DFT results

crystal & symmetry & system & functional & remark & result \\
\hline
K3VO3S & P21/m, No. 11 & Mo dopant on a vanadium site & r²SCAN with HSE06 band edges & further charges may be stable & zero-phonon line (ZPL) for hole capture at q = 0 2.94 eV; reorganisation energy λ for hole capture by a centre of charge 0 1.00 eV; average phonon energy for hole capture in charge state 0 69 meV; lower bound on the Huang–Rhys factor S for hole capture in charge state 0 14.4; classical activation energy for non-radiative capture of a hole by the defect with charge 0 0.93 eV; emission maximum assuming radiative hole capture by a center of charge 0 1.94 eV \\
AgAl3As2Se2 & P-4m2, No. 115 & missing Al atom, Wyckoff 2f, x = 0.5, y = 0.5, z = 0.26 & r²SCAN with HSE06 band edges & - & E_ZPL (electron capture, initial charge -1) 1.18 eV; Franck-Condon shift d_FC for capture of an electron by a center of charge -1 0.12 eV; average phonon energy for electron capture in charge state -1 27 meV; lower-bound estimate of the Huang–Rhys parameter S for electron trapping in charge state -1 4.3; classical electron capture barrier ΔE_b (initial charge -1) 2.44 eV; E_em (radiative e⁻ capture, initial charge -1) 1.06 eV \\
ordered In0.25Al0.75As & P-43m, No. 215 & missing Al atom & HSE06 hybrid DFT & - & E_ZPL (electron capture, initial charge -1) 1.23 eV; Franck-Condon shift d_FC for capture of an electron by a center of charge -1 0.18 eV; average phonon energy for electron capture in charge state -1 21 meV; lower-bound estimate of the Huang–Rhys parameter S for electron trapping in charge state -1 8.7; classical electron capture barrier ΔE_b (initial charge -1) 1.56 eV; E_em (radiative e⁻ capture, initial charge -1) 1.05 eV \\
C6H4Ag2N8 & Pna21, No. 33 & Si dopant on a N site, at (0.15, 0.28, 0.47), Wyckoff 4a & r²SCAN+rVV10 with HSE06 band edges & - & zero-phonon line (ZPL) for hole capture at q = -1 2.11 eV; reorganisation energy λ for hole capture by a centre of charge -1 0.42 eV; average phonon energy for hole capture in charge state -1 57 meV; classical activation energy for non-radiative capture of a hole by the defect with charge -1 1.71 eV; emission maximum assuming radiative hole capture by a center of charge -1 1.69 eV; emission FWHM at room temperature for hole capture in charge state -1 0.41 eV \\
LaV2O6(IO3) & Pbcm, No. 57 & Zr dopant on a La site & r²SCAN with HSE06 band edges & - & zero-phonon line (ZPL) for hole capture at q = 0 2.89 eV; reorganisation energy λ for hole capture by a centre of charge 0 0.60 eV; average phonon energy for hole capture in charge state 0 77 meV; lower bound on the Huang–Rhys factor S for hole capture in charge state 0 7.7; classical activation energy for non-radiative capture of a hole by the defect with charge 0 2.19 eV; emission maximum assuming radiative hole capture by a center of charge 0 2.29 eV \\
rhombohedral LaAlO3 & R-3c & Mg on La's site & r²SCAN with HSE06 band edges & - & E_ZPL (electron capture, initial charge 0) 4.51 eV; Franck-Condon shift d_FC for capture of an electron by a center of charge 0 0.93 eV; average phonon energy for electron capture in charge state 0 63 meV; lower-bound estimate of the Huang–Rhys parameter S for electron trapping in charge state 0 14.7; classical electron capture barrier ΔE_b (initial charge 0) 3.46 eV; E_em (radiative e⁻ capture, initial charge 0) 3.59 eV \\
antipolar orthorhombic ZrO2 & - & native Zr interstitial & r²SCAN with HSE06 band edges & further charges may be stable & zero-phonon line (ZPL) for hole capture at q = +3 3.45 eV; reorganisation energy λ for hole capture by a centre of charge +3 0.81 eV; average phonon energy for hole capture in charge state +3 69 meV; lower bound on the Huang–Rhys factor S for hole capture in charge state +3 11.8; emission maximum assuming radiative hole capture by a center of charge +3 2.64 eV \\
GaAl2N3 & Cc, No. 9 & missing Al atom, at (0, 0.25, 0.5), Wyckoff 4a & r²SCAN with HSE06 band edges & - & E_ZPL (electron capture, initial charge -2) 1.18 eV; Franck-Condon shift d_FC for capture of an electron by a center of charge -2 0.63 eV; average phonon energy for electron capture in charge state -2 75 meV; lower-bound estimate of the Huang–Rhys parameter S for electron trapping in charge state -2 8.3; classical electron capture barrier ΔE_b (initial charge -2) 0.12 eV; E_em (radiative e⁻ capture, initial charge -2) 0.55 eV \\
Ca3Ga2P4 & C2/c, No. 15 & Ga antisite on the Ca site, 4e (0, 0.1, 0.25) & r²SCAN with HSE06 band edges & further charges may be stable & E_ZPL (electron capture, initial charge 0) 1.06 eV; Franck-Condon shift d_FC for capture of an electron by a center of charge 0 0.33 eV; average phonon energy for electron capture in charge state 0 25 meV; lower-bound estimate of the Huang–Rhys parameter S for electron trapping in charge state 0 13.1; classical electron capture barrier ΔE_b (initial charge 0) 0.40 eV; E_em (radiative e⁻ capture, initial charge 0) 0.73 eV \\
ordered Ga0.125Al0.875N & Cm, No. 8 & missing Ga atom & r²SCAN with HSE06 band edges & - & E_ZPL (electron capture, initial charge -2) 1.98 eV; Franck-Condon shift d_FC for capture of an electron by a center of charge -2 0.63 eV; average phonon energy for electron capture in charge state -2 80 meV; lower-bound estimate of the Huang–Rhys parameter S for electron trapping in charge state -2 7.8; classical electron capture barrier ΔE_b (initial charge -2) 0.73 eV; E_em (radiative e⁻ capture, initial charge -2) 1.36 eV \\
CaGa2S4 & Fddd & Ni on Ga's site, site 32h at 0.12 0.26 0.75 & r²SCAN with HSE06 band edges & - & E_ZPL (electron capture, initial charge 0) 2.67 eV; Franck-Condon shift d_FC for capture of an electron by a center of charge 0 0.47 eV; average phonon energy for electron capture in charge state 0 31 meV; lower-bound estimate of the Huang–Rhys parameter S for electron trapping in charge state 0 15.4; classical electron capture barrier ΔE_b (initial charge 0) 2.53 eV; E_em (radiative e⁻ capture, initial charge 0) 2.19 eV \\
tetragonal PbTiO3 & - & interstitial Ru & DD-RSH-CAM & further charges may be stable & E_ZPL (electron capture, initial charge +2) 2.09 eV; Franck-Condon shift d_FC for capture of an electron by a center of charge +2 1.13 eV; E_em (radiative e⁻ capture, initial charge +2) 0.96 eV; emission linewidth at room temperature for electron capture by the +2 charge state 0.61 eV \\